Calculated properties

CdZnSe₂ (R3m, No. 160); LDA; unit cell volume (hexagonal axes): 293.1 Å³; number of formula units Z: 3